Y4GaAs5 (space group Imm2) / PET-OMat-S (machine-learned potential) / unit cell volume 635.4 Å³ / number of atoms in the cell 20
BaCaPd3PtTl2In2 (space group Pm) / PBEsol / volume of the unit cell (Z = 1) 235.8 Å³
ZrPt6Si6 (space group P6/mmm) / MACE-MPA-0 (machine-learned potential) / cell volume V 202.5 Å³ / number of formula units Z 1
Sr2Cu3Ga5 (space group P-4m2) / r2SCAN / cell volume V (10 atoms) 193.5 Å³
Sr3In2As4 (space group C2/m) / PET-OMat-S (machine-learned potential) / unit cell volume 560.4 Å³ / number of formula units Z 2
AlTaO4 (aluminum tantalate) (space group Cmmm) / SevenNet-0 (machine-learned potential) / volume of the conventional unit cell 127.1 Å³ / number of atoms in the cell 12 / volume per atom 10.59 Å³
Bi2ScAlO6 (space group P4/mmm) / TPSS / unit cell volume 120.0 Å³ / number of formula units Z 1
MgPt2Al (space group Fm-3m) / r2SCAN / cell volume (Z = 4) 237.1 Å³ / volume per atom 14.82 Å³
HfTiO4 (hafnium titanate) (space group Pmn2_1) / PET-OMat-S (machine-learned potential) / cell volume V 140.2 Å³ / number of atoms in the cell 12
CsBe4As3 (space group P4/mmm) / LDA / unit cell volume 141.8 Å³ / number of atoms in the cell 8
CsNaO (space group R-3m) / r2SCAN+rVV10 / volume of the conventional unit cell (hexagonal axes, 18 atoms) 404.1 Å³
LaCu3Rh4O12 (space group Im-3) / r2SCAN+U / unit cell volume (Z = 2) 419.6 Å³
2H-SiGe / PBE / volume of the conventional unit cell (4 atoms) 87.74 Å³ / volume per atom 21.93 Å³
Cd2BeS2Te (space group P3m1) / PBEsol / cell volume V 143.4 Å³ / number of formula units Z 1 / volume per atom 23.90 Å³
Mg2TeSe (space group P4/mmm) / LDA / unit cell volume 89.74 Å³ / number of formula units Z 1
GaB2P3 (space group P3m1) / LDA / volume of the unit cell (6 atoms) 84.27 Å³